First-principles data

[v2-sregTM] tetragonal Ta2MoRh9 (P4/mmm, no. 123): N(E) within ~0.4 eV of EF = 0.631 states/eV per atom